{"formula": "spinel Sn3N4", "xc": "r²SCAN", "average partial charge on tin by Bader partitioning [e]": 2.16, "average partial charge on nitrogen by Bader partitioning [e]": -1.62}
{"formula": "non-crystalline Fe78P22", "xc": "r²SCAN", "remark": "a learned potential made the glass", "mass per unit volume [g/cm^3]": 7.09}
{"formula": "Si0.8Y0.14Mg0.06O0.748N0.748 glass", "xc": "r²SCAN+rVV10", "remark": "a learned potential made the glass; this method failed its lab check; its conductivities tend to be low", "kAF (T = 100 K) [W/(m·K)]": 0.420, "kAF (T = 150 K) [W/(m·K)]": 0.633, "kAF (T = 200 K) [W/(m·K)]": 0.791, "kAF (T = 250 K) [W/(m·K)]": 0.909, "kAF (T = 400 K) [W/(m·K)]": 1.12, "kAF (T = 500 K) [W/(m·K)]": 1.19}
{"formula": "Mg5Au4Ga", "sg": "P4/mmm", "xc": "r²SCAN", "C11 [GPa]": 101, "C12 [GPa]": 75.6, "C13 [GPa]": 71.4, "C33 [GPa]": 98.2, "C44 [GPa]": 52.5, "C66 [GPa]": 51.7}